First-principles data

Within r2SCAN, Cr₃KSe₃ (P6₃/m) is found to have a 50 K vibrational entropy of 29.4 J/(mol K), a 100 K vibrational entropy of 88.9 J/(mol K), a 200 K vibrational entropy of 184.1 J/(mol K), a 298 K vibrational entropy of 248.5 J/(mol K), a 600 K vibrational entropy of 366.8 J/(mol K) and a 1000 K vibrational entropy of 455.0 J/(mol K). Sb₂₁S₇₉ glass (at.%) was studied in r2SCAN+rVV10 (remark: a learned potential made the glass), where its vibrational entropy S_vib at 300 K equals 4.17 k_B per atom and its zero-point energy per atom equals 37.4 meV per atom. Ba₂FeO₆Rh (Fm3̄m) was studied in r2SCAN+U, where its energy above hull (E_hull) equals 9 meV per atom, its density of states at the Fermi level equals 0.29 per eV per atom, its bare linear specific-heat coefficient γ_b equals 6.7 mJ/(mol K²) and its mass per unit volume equals 6.82 g/cm^3. TiFeRhGe (F-43m) was studied in PBEsol+DMFT, where its linear specific heat coefficient γ equals 26.168 mJ/(mol K²). Within r2SCAN, As₄HfNi₃PdTi₂ (Pm) is found to have an energy above hull (E_hull) of 20 meV per atom, a cohesive energy per atom of 4.88 eV/atom, a density of states at the Fermi level of 0.18 per eV per atom, a bare linear specific-heat coefficient γ_b of 4.7 mJ/(mol K²), a mass per unit volume of 8.39 g/cm^3 and an E_form (SOC) of -0.765 eV/atom. Within r2SCAN, NiPdZn₂ (Fm3̄m) is found to have an energy above hull (E_hull) of 55 meV per atom, a cohesive energy per atom of 3.29 eV/atom, a density of states at the Fermi level of 0.53 per eV per atom, a bare linear specific-heat coefficient γ_b of 5.00 mJ/(mol K²) and a mass per unit volume of 9.57 g/cm^3. FeMn₆Pd (Pmm2) was studied in PBEsol+DMFT, where its linear specific heat coefficient γ equals 41.928 mJ/(mol K²). Ni₇W (P6̄m2) (+3% strain along [11̄00], no Poisson relaxation) was studied in PBEsol+DMFT, where its linear specific heat coefficient γ equals 22.960 mJ/(mol K²).